1. Ba3PtSe2 (Immm): r2SCAN+rVV10 electron effective mass 0.76 m_e